Calculated properties

Crystal  Space group  Functional  K$_0$ [GPa]  measured
orthorhombic Sc$_5$Zr$_5$Bi$_6$  Amm2, No. 38  r2SCAN  85  -
orthorhombic CsYCdSe$_3$  Cmcm, No. 63  r²SCAN+rVV10  27  -
hexagonal RuN$_3$O$_3$Cl  P6$_3$mc, No. 186  rVV10  14  -
tetragonal Pt$_5$Sn$_2$  P4/mmm, No. 123  r2SCAN  193  -
tetragonal SrAgZnSi$_2$  I-4m2, No. 119  r2SCAN  76  -
Zn2Si  Fm-3m  PBEsol  85  -
chalcopyrite silver gallium selenide  I-42d, No. 122  revPBE  45  bulk modulus = 65 GPa (chalcopyrite)
tetragonal RbWSbO$_6$  P4$_1$22, No. 91  r2SCAN  129  -
monoclinic Ag$_2$Zn$_3$Al$_7$  P2/m, No. 10  r2SCAN  80  -
MnPd5  Cmmm  PET-OMat-S (machine-learned potential)  147  -
rock-salt silver chloride  Fm-3m, No. 225  rev-vdW-DF2  50  bulk modulus = 44.1 GPa
tetragonal SrPtZnSi$_2$  I-4m2, No. 119  r2SCAN  101  -
monoclinic Ca$_2$CdSe$_3$  Cc, No. 9  r²SCAN+rVV10  41  -
hexagonal La$_3$Pt$_2$AuIn$_3$  P-62m, No. 189  r2SCAN  88  -
rock-salt thallium chloride  Fm-3m, No. 225  r²SCAN+rVV10  25  TlCl (cubic, Pm-3m): bulk modulus = 23.6 GPa (single crystal, 293 K, from single-crystal elastic constants)
MnPdIrO6  P-31c  r²SCAN+U  108  -
hexagonal RhCu$_2$  P-62m, No. 189  MACE-MPA-0 (machine-learned potential)  156  -
tetragonal BaCaMg$_2$  P4/mmm, No. 123  r2SCAN  20  -
orthorhombic Ta$_6$NbRu$_5$  Immm, No. 71  r2SCAN  256  -
stannite Cu$_2$CdGeTe$_4$  -  r²SCAN+rVV10  54  -
tetragonal K$_5$CuO$_2$Te  P4/mmm, No. 123  SevenNet-0 (machine-learned potential)  20  -
cubic Sr$_2$CuBi  Fm-3m, No. 225  r²SCAN+rVV10  36  -
triclinic MgMnB$_2$O$_5$  P-1, No. 2  r²SCAN+U  124  -
tetragonal TlInSeBr$_6$  I-4, No. 82  LDA  27  -